Computed values

Calculations on BaSn2S3 in Cmcm with SCAN yield an electronic density of states near the Fermi level (within about 0.4 eV) of 0.279 states/eV per atom.

Calculations on a neutral In monovacancy (V$_{\mathrm{In}}$) in Ba$_4$Mg$_2$In$_2$Si$_3$Ge in Fmm2, #42 (periodic cell with 24 atoms) with r²SCAN yield an electronic density of states near the Fermi level (within about 0.4 eV) of 0.423 states/eV per atom.

With PBE+D3(BJ), we obtain for a neutral S monovacancy (V$_{\mathrm{S}}$) (site 1 of 4) in TaWS$_4$ in Cm, #8 (periodic cell with 36 atoms) an electronic density of states near the Fermi level (within about 0.4 eV) of 0.430 states/eV per atom.

With revTPSS, we obtain for NbWAl$_{10}$ in P312, #149 (remark: doubtful) an electronic density of states near the Fermi level (within about 0.4 eV) of 0.307 states/eV per atom.

With WC, we obtain for Sb on the Si site (Sb$_{\mathrm{Si}}$) (site 1 of 2) in MoSi$_2$C$_3$ in P3m1, #156 (dopant: Sb, 12.5%) an electronic density of states near the Fermi level (within about 0.4 eV) of 0.375 states/eV per atom.

Calculations on Li$_2$Al$_3$Ag$_3$ in Pmmn, #59 (2/2 superlattice) with r²SCAN yield an electronic density of states near the Fermi level (within about 0.4 eV) of 0.269 states/eV per atom.

Calculations on VCrTe$_3$ in R-3, #148 with revPBE yield an electronic density of states near the Fermi level (within about 0.4 eV) of 0.695 states/eV per atom, a spin polarization ratio near the Fermi energy of 81.93 % and a maximum spin magnetic moment on a single atom of 2.988 Bohr magnetons.

Calculations on Zn2SeO in P-4m2 with PBE (remark: doubtful) yield an electronic density of states near the Fermi level (within about 0.4 eV) of 0.036 states/eV per atom.

With optB88-vdW, we obtain for NbWMo$_2$Se$_8$ in Pmm2, #25 (biaxial ε$_∥$ = +0.8%, (010) plane) (remark: doubtful) an electronic density of states near the Fermi level (within about 0.4 eV) of 0.259 states/eV per atom.

With PBEsol, we obtain for Te on the Sb site (Te$_{\mathrm{Sb}}$) (next to 1 Al and 3 Ga) in GaAlPSb in R3m, #160 (site fraction 1/8) an electronic density of states near the Fermi level (within about 0.4 eV) of 0.127 states/eV per atom.

With r²SCAN, we obtain for TaRuCo$_2$ in P4/mmm, #123 an electronic density of states near the Fermi level (within about 0.4 eV) of 0.928 states/eV per atom.

With LDA, we obtain for In3BN4 in P-43m (remark: doubtful) an electronic density of states near the Fermi level (within about 0.4 eV) of 0.018 states/eV per atom.

Calculations on rock-salt ZrN in Fm-3m with PBE yield an electronic density of states near the Fermi level (within about 0.4 eV) of 0.323 states/eV per atom.

Calculations on a neutral O monovacancy (V$_{\mathrm{O}}$) in rutile-type IrO$_2$ (periodic cell with 24 atoms) with PBE yield an electronic density of states near the Fermi level (within about 0.4 eV) of 0.472 states/eV per atom.

With PBEsol, we obtain for VMo$_2$B$_6$ in R-3m, #166 an electronic density of states near the Fermi level (within about 0.4 eV) of 0.473 states/eV per atom and a highest Γ-point phonon frequency of the simulation cell of 891.2 cm⁻¹.

Calculations on TiNb$_5$CN$_5$ in P4mm, #99 with PBEsol yield an electronic density of states near the Fermi level (within about 0.4 eV) of 0.473 states/eV per atom.

With vdW-DF-C09, we obtain for Mn on the Co site (Mn$_{\mathrm{Co}}$) in TiNbCo$_3$Al$_3$ in R-3m, #166 (site fraction 1/12) an electronic density of states near the Fermi level (within about 0.4 eV) of 0.756 states/eV per atom, a spin polarization ratio near the Fermi energy of -4.85 % and a maximum spin magnetic moment on a single atom of 2.214 Bohr magnetons.

Calculations on RuOs$_3$Al$_4$ in Im-3m, #229 with PBEsol yield an electronic density of states near the Fermi level (within about 0.4 eV) of 0.687 states/eV per atom, a shear modulus (VRH average) of 123.5 GPa, a Hill-averaged Young's modulus of 317.6 GPa, a highest Γ-point phonon frequency of the simulation cell of 368.3 cm⁻¹, a formation energy referenced to the Pm-3m phases of OsAl and RuAl of 1.640 meV/atom and a ν (Hill average) of 0.286.

Calculations on Ge substituting for In (next to 1 Bi and 3 Sb) in In3SbBi2 in P3m1 (8.33% Ge) with revPBE yield an electronic density of states near the Fermi level (within about 0.4 eV) of 0.172 states/eV per atom.

With PBE, we obtain for Ag on the In site (Ag$_{\mathrm{In}}$) in Pt$_5$InP in P4/mmm, #123 (site fraction 1/4) an electronic density of states near the Fermi level (within about 0.4 eV) of 0.326 states/eV per atom.

With PBE+D3(BJ), we obtain for NbSSe in P3m1, #156 (remark: doubtful) an electronic density of states near the Fermi level (within about 0.4 eV) of 0.700 states/eV per atom.

With rSCAN, we obtain for Nb$_2$AlC MAX phase in P6$_3$/mmc, #194 an electronic density of states near the Fermi level (within about 0.4 eV) of 0.364 states/eV per atom.

With r²SCAN+rVV10, we obtain for ordered Sn$_{0.375}$Si$_{0.625}$ in P3m1, #156 an electronic density of states near the Fermi level (within about 0.4 eV) of 0.065 states/eV per atom.

With PBEsol, we obtain for LaIrSi$_3$ in I4mm, #107 an electronic density of states near the Fermi level (within about 0.4 eV) of 0.318 states/eV per atom.

With PBEsol, we obtain for Sb on the Si site (Sb$_{\mathrm{Si}}$) (12-fold site) in C49 TiSi$_2$ (dopant: Sb, 12.5%) an electronic density of states near the Fermi level (within about 0.4 eV) of 0.442 states/eV per atom.

Calculations on TiNbC$_2$ in R-3m, #166 with PBEsol yield an electronic density of states near the Fermi level (within about 0.4 eV) of 0.311 states/eV per atom.

With SCAN, we obtain for an Ag substitutional (Ag$_{\mathrm{Co}}$) in α-Co in P6$_3$/mmc, #194 (-1.2% equibiaxial strain parallel to (0001), Ag doping level 6.25%) an electronic density of states near the Fermi level (within about 0.4 eV) of 0.790 states/eV per atom, a spin polarization ratio near the Fermi energy of -70.47 %, a total magnetization of the cell of 25.75 Bohr magnetons and a maximum spin magnetic moment on a single atom of 1.793 Bohr magnetons.

With GFN1-xTB (tight binding), we obtain for a neutral Cu interstitial defect (Cu$_{\mathrm{i}}$) in Si$_7$C in P-43m, #215 (periodic cell with 32 atoms) an electronic density of states near the Fermi level (within about 0.4 eV) of 0.395 states/eV per atom.

With PBEsol, we obtain for Ca$_3$TlCd$_2$ in P-3m1, #164 an electronic density of states near the Fermi level (within about 0.4 eV) of 0.538 states/eV per atom, a highest Γ-point phonon frequency of the simulation cell of 171.4 cm⁻¹ and a formation energy referenced to the Pm-3m phases of CaTl and CaCd of -10.27 meV/atom.

With PBEsol, we obtain for cubic LuH$_2$ (remark: doubtful) an electronic density of states near the Fermi level (within about 0.4 eV) of 0.178 states/eV per atom.

With r²SCAN, we obtain for NiCu$_2$ in Immm, #71 (remark: doubtful) an electronic density of states near the Fermi level (within about 0.4 eV) of 0.733 states/eV per atom.

Calculations on Ag in Fm-3m with PBE yield an electronic density of states near the Fermi level (within about 0.4 eV) of 0.277 states/eV per atom.